Calculated properties

1. tetragonal Sr2MnRhO6 [I4/m]: r2SCAN+U strontium electric field gradient (V_zz) -3.61 ×10²¹ V/m², strontium electric field gradient (EFG) asymmetry parameter 0.00, magnitude of e²qQ/h at the Sr site 26.6 MHz, Sr NQR frequency ν_NQR (highest line) 4.43 MHz, manganese electric field gradient (V_zz) 0.65 ×10²¹ V/m², manganese electric field gradient (EFG) asymmetry parameter 0.00
2. RbNaMoF6 [P-31c]: r2SCAN+U fluorine electric field gradient (V_zz) 7.45 ×10²¹ V/m², fluorine electric field gradient (EFG) asymmetry parameter 0.49
3. hexagonal Ta7Fe6B8 [P6/m]: r2SCAN iron electric field gradient (V_zz) -1.97 ×10²¹ V/m², iron electric field gradient (EFG) asymmetry parameter 0.72
4. orthorhombic CrCoIr2 [Amm2]: r2SCAN cobalt electric field gradient (V_zz) 1.52 ×10²¹ V/m², cobalt electric field gradient (EFG) asymmetry parameter 0.33, magnitude of e²qQ/h at the Co site 15.4 MHz, Co NQR frequency ν_NQR (highest line) 3.27 MHz
5. monoclinic K3Sr2OsO6 [C2/m]: r2SCAN strontium electric field gradient (V_zz) 10.0 ×10²¹ V/m², strontium electric field gradient (EFG) asymmetry parameter 0.04, magnitude of e²qQ/h at the Sr site 73.9 MHz, Sr NQR frequency ν_NQR (highest line) 12.3 MHz
6. RbLiTlI3 [P21/m]: r2SCAN+rVV10 rubidium electric field gradient (V_zz) 1.63 ×10²¹ V/m², rubidium electric field gradient (EFG) asymmetry parameter 0.34, magnitude of e²qQ/h at the Rb site 5.25 MHz, Rb NQR frequency ν_NQR (highest line) 2.67 MHz, lithium electric field gradient (V_zz) -0.034 ×10²¹ V/m², lithium electric field gradient (EFG) asymmetry parameter 0.86
7. Mg8Au2In [C2/m]: r2SCAN indium electric field gradient (V_zz) 4.37 ×10²¹ V/m², indium electric field gradient (EFG) asymmetry parameter 0.63, magnitude of e²qQ/h at the In site 81.7 MHz, In NQR frequency ν_NQR (highest line) 13.2 MHz
8. Ca2YSe3 [Immm]: r2SCAN+rVV10 calcium electric field gradient (V_zz) -0.31 ×10²¹ V/m², calcium electric field gradient (EFG) asymmetry parameter 0.29, magnitude of e²qQ/h at the Ca site 0.307 MHz, Ca NQR frequency ν_NQR (highest line) 0.065 MHz, yttrium electric field gradient (V_zz) 1.73 ×10²¹ V/m², yttrium electric field gradient (EFG) asymmetry parameter 0.30